Simulation summary

Within DFT-r2SCAN, SrPtAsO6 (P312) is found to have a modulus of the arsenic nuclear quadrupole coupling e²Qq/h of 21.2 MHz, a highest As NQR frequency of 10.6 MHz, an O-site V_zz of -10.4 ×10²¹ V/m², a η of the EFG at O of 0.89, a modulus of the oxygen nuclear quadrupole coupling e²Qq/h of 6.46 MHz and a highest O NQR frequency of 1.74 MHz. Within PET-OMat-S (machine-learned potential), LiTiIrSn (F-43m) is found to have a bulk modulus of 142 GPa. Within r2SCAN+rVV10, CuHg2AlS4 (I-4) is found to have a bulk modulus of 75 GPa. Pu3Br3F5 (P-62m) was studied in r2SCAN+rVV10, where its net magnetization equals 1.45 Bohr magnetons per atom. Ag2Sb2S5 (P-1) was studied in DFT-r2SCAN, where its hole mass m_h at 12 degrees from [111] equals 0.32 m0, its hole mass m_h at 9 degrees from [1−11] equals 1.0 m0 and its valence-band hole effective mass at an angle of 13° to a equals 1.9 m0. Ca2MgSbAs (Cmc21) was studied in r2SCAN+rVV10, where its specific heat capacity at constant volume c_V (T = 298 K) equals 0.391 J/g·K. Within r2SCAN+D3(BJ), ordered Ga1.5In0.5S3 (R3) is found to have an average electron effective mass of 0.10 m0. Within DFT-r2SCAN, the (111) facet of L12 hafnium trialuminide (terminated by HfAl3 over HfAl3) is found to have a surface energy σ of 1.08 J m⁻².